| compound | space group | theory | result |
|---|---|---|---|
| Na4Mg4GaAl3H24 | P-31c | r2SCAN | unit cell volume 787.7 Å³; number of formula units Z 2 |
| AlVO4 | Cmmm | MACE-MPA-0+D3(BJ) (machine-learned potential) | unit cell volume (12 atoms) 113.6 Å³ |